Co(0001) on CeO2(111) (fluorite structure)
functional: r2SCAN+rVV10 with HSE06 band edges
electron barrier: 0.83 eV